First-principles data

[r2SCAN] Ni2VAl in P4/mmm (remark: metallic, and in good metals electrons carry most of the heat): bulk over shear modulus = 1.81, longitudinal sound speed = 6.90 km/s, transverse sound speed = 3.89 km/s, mean sound speed = 4.33 km/s, Debye temperature = 563 K, minimum lattice thermal conductivity = 1.6 W/(m K); vs experiment: Ni2VAl (Heusler, Fm-3m): Debye temperature = 358 K